DFT results

* LiMnBi (#129): DFT-PBE cell volume 127.0 Å³, number of atoms in the cell 6, volume per atom 21.16 Å³
* Ba$_{8}$As$_{5}$Te (#82): r2SCAN+rVV10 cell volume (Z = 2) 1001 Å³, volume per atom 35.75 Å³
* TiPtAl (#194): hybrid DFT (HSE06) unit cell volume (6 atoms) 91.08 Å³
* Rb$_{2}$Hg$_{3}$Se$_{4}$ (#72): r2SCAN+rVV10 cell volume V 1090 Å³, number of formula units Z 4
* CaMg$_{14}$Ta (#187): DFT (LDA) conventional cell volume 346.0 Å³, number of atoms in the cell 16
* ScAu$_{2}$In (#225): DFT (r2SCAN) cell volume 305.9 Å³, number of atoms in the cell 16
* TlSbBr6 (C2/m): DFT-PBEsol unit cell volume (16 atoms) 587.9 Å³
* Hf$_{4}$GeC$_{2}$S (#187): DFT (r2SCAN) volume of the conventional unit cell 122.9 Å³, number of formula units Z 1, volume per atom 15.36 Å³
* As$_{2}$SO (#2): SCAN+rVV10 unit cell volume 165.5 Å³, number of formula units Z 2, volume per atom 20.69 Å³
* Cs$_{2}$K$_{2}$OAt$_{2}$ (#139): PET-MAD-S 1.6+D3(BJ) (machine-learned potential) volume of the unit cell 596.1 Å³, number of atoms in the cell 14, volume per atom 42.58 Å³
* tetragonal lanthanum oxychloride (#129): DFT (LDA) conventional cell volume (6 atoms) 110.0 Å³
* ordered In$_{0.25}$Ga$_{0.625}$Al$_{0.125}$N (#156): GFN1-xTB (tight binding) conventional cell volume (16 atoms) 221.9 Å³